Simulation summary

Calculations on InAlF6 (R-3) (at 300 K) with DFT (r2SCAN) yield a frequency below which heat is carried in 100 nm grains (50%) of 69 cm-1 and a frequency below which heat is carried in 100 nm grains (90%) of 280 cm-1.
With hybrid DFT (HSE06), we obtain for the V<sub>Si</sub>–F<sub>i</sub> complex in Si a transition level above valence band (+1/0) of 0.37 eV, a transition level below conduction band (+1/0) of 0.77 eV, a transition level above valence band (0/-1) of 0.94 eV and a transition level below conduction band (0/-1) of 0.21 eV.
With a photodiode's simulation (drift-diffusion, with HSE06's gap and carriers and r2SCAN+rVV10's spectrum), we obtain for InSe<sub>3</sub> (P1) a bandwidth-efficiency product of 0.00 GHz and a quantum efficiency at 980 nm of 0.00 %.
With r2SCAN with HSE06 band edges, we obtain for V<sub>Ga</sub> in wurtzite GaAs (remark: further charges may be stable) a transition level above valence band (-2/-3) of 0.64 eV and a transition level below conduction band (-2/-3) of 0.71 eV.
With HSE06 + spin-orbit coupling, we obtain for hole carriers in Sn<sub>2</sub>SeS<sub>3</sub> (Pm) a Seebeck coefficient at 900 K (doping 1e+18 per cm³) of 714 μV/K, a Seebeck coefficient at 900 K (doping 1e+19 per cm³) of 516 μV/K, a Seebeck coefficient at 900 K (doping 1e+20 per cm³) of 321 μV/K and a Seebeck coefficient at 900 K (doping 1e+21 per cm³) of 151 μV/K.
With DFT (r2SCAN), we obtain for Ca<sub>2</sub>NiGa<sub>3</sub> (P6<sub>3</sub>/mmc) a shear modulus of 45.8 GPa, a Young's modulus of 112 GPa, a Poisson ratio of 0.22, a density of 5.17 g/cm³, a hydrostatic bulk modulus of 66.7 GPa and a universal anisotropy index of 0.08.
Calculations on Hg<sub>2</sub>ZnSe<sub>3</sub> (Cc) with r2SCAN+rVV10 yield an elastic constant (C46) of -7.2 GPa.
Calculations on MgSn2F6 (P21/c) with DFT (r2SCAN) yield a field gradient Vzz (Mg) of 0.32 ×10²¹ V/m², a field gradient's asymmetry (Mg) of 0.24, a quadrupole coupling size (Mg) of 1.53 MHz, a highest NQR line (Mg) of 0.455 MHz, a field gradient Vzz (Sn) of -23.7 ×10²¹ V/m² and a field gradient's asymmetry (Sn) of 0.08.